First-principles data

Crystal; Space group; Theory; Result
Zr5Si2Sb; I4/mcm; DFT (r2SCAN); "unscreened intraband plasma energy 2.45 eV; minimum unscreened ħω_p over polarizations 2.31 eV; lowest plasmon energy 17.43 eV; percentage of solar radiation absorbed by an opaque slab 49 %; visible light transmittance of a 10 nm film 28 %; hyperbolic spectral bandwidth Δ(ħω) 0.00 eV"
La4SbAsS2; P2/m; r²SCAN+rVV10; "unscreened intraband plasma energy 3.52 eV; minimum unscreened ħω_p over polarizations 3.34 eV; lowest plasmon energy 1.39 eV; transparency window width above the plasmon energy 0.00 eV; percentage of solar radiation absorbed by an opaque slab 62 %; visible light transmittance of a 10 nm film 56 %"
ScTaSbO6; P42nm; DFT (r2SCAN); "unscreened intraband plasma energy 1.73 eV; lowest plasmon energy 1.11 eV; transparency window width above the plasmon energy 0.63 eV; percentage of solar radiation absorbed by an opaque slab 77 %; visible light transmittance of a 10 nm film 68 %; hyperbolic spectral bandwidth Δ(ħω) 0.00 eV"
Ag5Au6Ga; Immm; DFT (r2SCAN); "unscreened intraband plasma energy 7.63 eV; minimum unscreened ħω_p over polarizations 7.26 eV; plasmonic figure of merit −ε′/ε″ at 633 nm 3.0; percentage of solar radiation absorbed by an opaque slab 18 %; visible light transmittance of a 10 nm film 48 %; hyperbolic spectral bandwidth Δ(ħω) 0.00 eV"
Ba2NiGa7; P-4m2; DFT (r2SCAN); "unscreened intraband plasma energy 4.07 eV; minimum unscreened ħω_p over polarizations 3.08 eV; lowest plasmon energy 11.98 eV; plasmonic figure of merit −ε′/ε″ at 633 nm 0.18; percentage of solar radiation absorbed by an opaque slab 40 %; visible light transmittance of a 10 nm film 23 %"
La4RhSi; C2/c; DFT (r2SCAN); "unscreened intraband plasma energy 2.24 eV; minimum unscreened ħω_p over polarizations 1.92 eV; lowest plasmon energy 11.24 eV; plasmonic figure of merit −ε′/ε″ at 633 nm 0.03; percentage of solar radiation absorbed by an opaque slab 42 %; visible light transmittance of a 10 nm film 23 %"
Pd3Bi; P63/mmc; DFT (r2SCAN); "unscreened intraband plasma energy 4.42 eV; minimum unscreened ħω_p over polarizations 3.72 eV; lowest plasmon energy 19.49 eV; plasmonic figure of merit −ε′/ε″ at 633 nm 0.31; percentage of solar radiation absorbed by an opaque slab 37 %; visible light transmittance of a 10 nm film 22 %"
Sr2PdAu3Zn4; P-4m2; DFT (r2SCAN); "unscreened intraband plasma energy 5.00 eV; minimum unscreened ħω_p over polarizations 3.76 eV; lowest plasmon energy 8.69 eV; plasmonic figure of merit −ε′/ε″ at 633 nm 0.99; percentage of solar radiation absorbed by an opaque slab 27 %; visible light transmittance of a 10 nm film 33 %"
Zr2NbFe5B2; P4/mbm; DFT (r2SCAN); "unscreened intraband plasma energy 2.56 eV; lowest plasmon energy 20.37 eV; percentage of solar radiation absorbed by an opaque slab 44 %; visible light transmittance of a 10 nm film 12 %; hyperbolic spectral bandwidth Δ(ħω) 0.00 eV; mean interband ε″ (800–2500 nm) 22"
ordered Hf1.5Ti0.5CSe; P3m1; DFT (r2SCAN); "unscreened intraband plasma energy 2.83 eV; minimum unscreened ħω_p over polarizations 2.15 eV; lowest plasmon energy 21.05 eV; plasmonic figure of merit −ε′/ε″ at 633 nm 0.16; percentage of solar radiation absorbed by an opaque slab 49 %; visible light transmittance of a 10 nm film 44 %"
HfZrTiZn; P4mm; DFT (r2SCAN); "unscreened intraband plasma energy 3.70 eV; minimum unscreened ħω_p over polarizations 2.76 eV; lowest plasmon energy 15.82 eV; plasmonic figure of merit −ε′/ε″ at 633 nm 0.46; percentage of solar radiation absorbed by an opaque slab 40 %; visible light transmittance of a 10 nm film 29 %"
Co2CuAl3; P4/mmm; DFT (r2SCAN); "unscreened intraband plasma energy 4.22 eV; lowest plasmon energy 18.78 eV; plasmonic figure of merit −ε′/ε″ at 633 nm 0.24; percentage of solar radiation absorbed by an opaque slab 43 %; visible light transmittance of a 10 nm film 35 %; mean interband ε″ (800–2500 nm) 36"
PdSc6S4; Cmcm; DFT (r2SCAN); "unscreened intraband plasma energy 2.51 eV; minimum unscreened ħω_p over polarizations 1.89 eV; lowest plasmon energy 12.42 eV; plasmonic figure of merit −ε′/ε″ at 633 nm 0.51; percentage of solar radiation absorbed by an opaque slab 44 %; visible light transmittance of a 10 nm film 48 %"
Mg3Pd2Cu; P4/mmm; DFT (r2SCAN); "unscreened intraband plasma energy 7.33 eV; minimum unscreened ħω_p over polarizations 7.22 eV; plasmonic figure of merit −ε′/ε″ at 633 nm 1.7; percentage of solar radiation absorbed by an opaque slab 21 %; visible light transmittance of a 10 nm film 41 %"
La6RuRh2Pd; R3; DFT (r2SCAN); "unscreened intraband plasma energy 2.36 eV; minimum unscreened ħω_p over polarizations 2.20 eV; lowest plasmon energy 9.99 eV; percentage of solar radiation absorbed by an opaque slab 46 %; visible light transmittance of a 10 nm film 25 %; hyperbolic spectral bandwidth Δ(ħω) 0.00 eV"
Ag4Zn5Ga; P4/mmm; DFT (r2SCAN); "unscreened intraband plasma energy 8.42 eV; minimum unscreened ħω_p over polarizations 8.05 eV; lowest plasmon energy 10.45 eV; plasmonic figure of merit −ε′/ε″ at 633 nm 1.9; percentage of solar radiation absorbed by an opaque slab 15 %; visible light transmittance of a 10 nm film 20 %"
PdRhTe4; P2/m; r²SCAN+rVV10; "unscreened intraband plasma energy 4.48 eV; minimum unscreened ħω_p over polarizations 3.58 eV; lowest plasmon energy 18.94 eV; plasmonic figure of merit −ε′/ε″ at 633 nm 0.24; percentage of solar radiation absorbed by an opaque slab 37 %; visible light transmittance of a 10 nm film 19 %"
Y4Ru3Au; P4/mmm; DFT (r2SCAN); "unscreened intraband plasma energy 4.69 eV; minimum unscreened ħω_p over polarizations 4.39 eV; lowest plasmon energy 11.74 eV; plasmonic figure of merit −ε′/ε″ at 633 nm 0.06; percentage of solar radiation absorbed by an opaque slab 40 %; visible light transmittance of a 10 nm film 33 %"
LaYSc2; Cmmm; DFT (r2SCAN); "unscreened intraband plasma energy 3.21 eV; minimum unscreened ħω_p over polarizations 3.01 eV; lowest plasmon energy 11.89 eV; plasmonic figure of merit −ε′/ε″ at 633 nm 0.39; percentage of solar radiation absorbed by an opaque slab 36 %; visible light transmittance of a 10 nm film 26 %"
Mg8AgAl2; Immm; DFT (r2SCAN); "unscreened intraband plasma energy 5.47 eV; minimum unscreened ħω_p over polarizations 5.12 eV; lowest plasmon energy 11.60 eV; plasmonic figure of merit −ε′/ε″ at 633 nm 0.99; percentage of solar radiation absorbed by an opaque slab 22 %; visible light transmittance of a 10 nm film 14 %"
Cu3Ga; Imm2; DFT (r2SCAN); "unscreened intraband plasma energy 8.02 eV; minimum unscreened ħω_p over polarizations 7.83 eV; lowest plasmon energy 14.10 eV; plasmonic figure of merit −ε′/ε″ at 633 nm 1.2; percentage of solar radiation absorbed by an opaque slab 25 %; visible light transmittance of a 10 nm film 34 %"
Ca2Cu15Ag2; R-3m; DFT (r2SCAN); "unscreened intraband plasma energy 5.72 eV; minimum unscreened ħω_p over polarizations 5.30 eV; lowest plasmon energy 7.79 eV; plasmonic figure of merit −ε′/ε″ at 633 nm 1.3; percentage of solar radiation absorbed by an opaque slab 24 %; visible light transmittance of a 10 nm film 39 %"
Pt8Zn2Ga; C2/m; DFT (r2SCAN); "unscreened intraband plasma energy 3.52 eV; minimum unscreened ħω_p over polarizations 3.43 eV; plasmonic figure of merit −ε′/ε″ at 633 nm 0.30; percentage of solar radiation absorbed by an opaque slab 34 %; visible light transmittance of a 10 nm film 18 %; hyperbolic spectral bandwidth Δ(ħω) 0.00 eV"
Zr3Ni8Cu; R3m; DFT (r2SCAN); "unscreened intraband plasma energy 2.30 eV; minimum unscreened ħω_p over polarizations 1.78 eV; lowest plasmon energy 10.37 eV; plasmonic figure of merit −ε′/ε″ at 633 nm 0.29; percentage of solar radiation absorbed by an opaque slab 36 %; visible light transmittance of a 10 nm film 20 %"